Calculated properties

We ran r2SCAN+rVV10 shifted to the HSE06 gap on C18H26N4NiO4 [P-1] and found that its n (λ = 589 nm, E at 29° to c) is 1.57, its index of refraction at 589 nm along a principal axis tilted 32° from b is 1.73 and its RI at 589 nm (vibration direction 38° from a) is 1.84.
When the magnesium mercury selenide MgHgSe₂ [Pmn2₁, no. 31] is calculated with r2SCAN+rVV10, the phonon contribution to the Helmholtz free energy (T = 50 K) is 25 meV per atom, the phonon contribution to the Helmholtz free energy (T = 100 K) is 18 meV per atom, the phonon contribution to the Helmholtz free energy (T = 200 K) is -9 meV per atom, the phonon contribution to the Helmholtz free energy (T = 298 K) is -47 meV per atom, the phonon contribution to the Helmholtz free energy (T = 600 K) is -207 meV per atom and the phonon contribution to the Helmholtz free energy (T = 1000 K) is -478 meV per atom.